First-principles data

With r2SCAN meta-GGA, we obtain for monoclinic EuSnF7 (space group P21) a unit cell volume of 280.8 Å³ and a number of atoms in the cell of 18.

Calculations on tetragonal VMoO5 (space group P4/n) with r2SCAN+rVV10 yield a cell volume of 178.2 Å³ and a number of formula units Z of 2.

With r2SCAN meta-GGA, we obtain for rhombohedral AuRhS2 (space group R-3m) a unit cell volume (hexagonal axes, Z = 3) of 227.8 Å³.

Calculations on tetragonal TiWSi (space group P4/nmm) with PET-OMat-S (machine-learned potential) yield a unit cell volume (Z = 2) of 95.14 Å³ and a volume per atom of 15.86 Å³.

With MACE-MPA-0 (a learned potential that was trained on PBE), at its own relaxed structure and not DFT's, we obtain for LaOs2 (space group P63/mmc) a cell volume V (12 atoms) of 231.8 Å³.

Calculations on hexagonal TiRe3 (space group P63/mmc) with r2SCAN meta-GGA yield a unit cell volume (Z = 2) of 120.3 Å³.

With LAK, we obtain for KYZr2O6 (space group Amm2) a volume of the conventional unit cell of 288.7 Å³, a number of formula units Z of 2 and a volume per atom of 14.44 Å³.

Calculations on Na3HF2 (space group Immm) with SevenNet-0 (machine-learned potential) yield a unit-cell volume of 159.4 Å³ and a number of formula units Z of 2.

Calculations on tetragonal TlAuAs2 (space group P4/mmm) with PET-MAD-S 1.6 (machine-learned potential) yield a unit-cell volume (4 atoms) of 92.76 Å³ and a volume per atom of 23.19 Å³.

Calculations on tetragonal Cs3GeCl7 (space group P4/mbm) with r2SCAN+rVV10 yield a cell volume of 689.0 Å³, a number of atoms in the cell of 22 and a volume per atom of 31.32 Å³.

Calculations on tetragonal SnSiC2 (space group I-42d) with PET-MAD-S 1.6 (machine-learned potential) yield a cell volume V of 207.3 Å³ and a number of formula units Z of 4.

Calculations on ZrCoGe (space group P4/nmm) with r2SCAN meta-GGA yield a unit cell volume of 93.50 Å³ and a number of formula units Z of 2.

With MS-PBEl, we obtain for orthorhombic Hf3MoC3N (space group Amm2) a unit cell volume (16 atoms) of 186.3 Å³.

Calculations on Ag4SnBi (space group F-43m) with r2SCAN+SOC yield a unit cell volume (24 atoms) of 509.4 Å³.

With r2SCAN meta-GGA, we obtain for cubic Pd2HgIn (space group Fm-3m) a cell volume (Z = 4) of 278.7 Å³.

With r2SCAN meta-GGA, we obtain for monoclinic RbCuCoF6 (space group Cc) a unit cell volume (36 atoms) of 532.8 Å³.

Calculations on wurtzite ZnS (space group P63mc) with DFT (PBEsol) yield a conventional cell volume of 77.09 Å³, a number of atoms in the cell of 4 and a volume per atom of 19.27 Å³.

Calculations on rhombohedral Y2CS (space group R3m) with r2SCAN meta-GGA yield a cell volume V (hexagonal axes, 12 atoms) of 230.0 Å³.

Calculations on monoclinic Mg3PtIn (space group C2/m) with r2SCAN meta-GGA yield a cell volume of 408.4 Å³ and a number of atoms in the cell of 20.

With PBE+U, we obtain for BaLuMn2O5 (space group P4/nmm) a cell volume V (18 atoms) of 238.7 Å³ and a volume per atom of 13.26 Å³.

With r2SCAN meta-GGA, we obtain for orthorhombic La3SnSi (space group Cmmm) a conventional cell volume (20 atoms) of 624.6 Å³.

With r2SCAN+rVV10, we obtain for rhombohedral Cs2RaO2 (space group R-3m) a unit cell volume (hexagonal axes) of 427.7 Å³ and a number of formula units Z of 3.

With r2SCAN+rVV10, we obtain for triclinic C22H32CuF2N4O6 (space group P-1) a unit cell volume of 555.4 Å³, a number of atoms in the cell of 67 and a volume per atom of 8.290 Å³.

With PET-OMat-S (machine-learned potential), we obtain for monoclinic FeTi2S3Se (space group Cm) a cell volume of 223.4 Å³ and a number of atoms in the cell of 14.

Calculations on MnPtGa (space group P63/mmc) with PET-OMat-S (machine-learned potential) yield a volume of the conventional unit cell (6 atoms) of 90.50 Å³.

Calculations on NaMn5Al4Si5O20(AsO4) (space group I-4c2) with r2SCAN+U yield a cell volume (Z = 4) of 1592 Å³.

With MACE-MPA-0 (machine-learned potential), we obtain for orthorhombic MnNi3 (space group Pmmm) a cell volume (Z = 1) of 45.80 Å³.

With r2SCAN+rVV10, we obtain for orthorhombic Nb4SiTe4 (space group Pbam) a unit-cell volume of 945.4 Å³ and a number of atoms in the cell of 36.

Calculations on tetragonal GdNi2As2 (space group P4/nmm) with r2SCAN meta-GGA yield a unit cell volume of 160.5 Å³ and a number of atoms in the cell of 10.

With DFT (PBEsol), we obtain for monoclinic TaSbO (space group C2/m) a cell volume (24 atoms) of 544.1 Å³.

Calculations on orthorhombic CsPbIBr2 (space group Cmc21) with r2SCAN meta-GGA yield a unit cell volume (20 atoms) of 836.9 Å³.

Calculations on tetragonal BiTaO4 (space group I41/a) with GAM yield a unit-cell volume of 339.9 Å³ and a number of formula units Z of 4.